DFT results

Within SevenNet-l3i5 (machine-learned potential), Li3Al2Bi2 [C2/m] (remark: doubtful: it relaxed to a cell whose proportions differ from the given one's by over 8%) is found to have a unit cell volume of 348.8 Å³, a number of formula units Z of 2 and a volume per atom of 24.92 Å³.